{"compound": "Au4S4I3Br", "space_group": "P1", "method": "PET-MAD-S 1.6+D3(BJ) (machine-learned potential)", "volume of the conventional unit cell [Å³]": 335.0, "number of atoms in the cell": 12, "volume per atom [Å³]": 27.92}
{"compound": "KBaRuH7", "space_group": "P-421m", "method": "DFT (PBEsol)", "unit cell volume (Z = 2) [Å³]": 275.4, "volume per atom [Å³]": 13.77}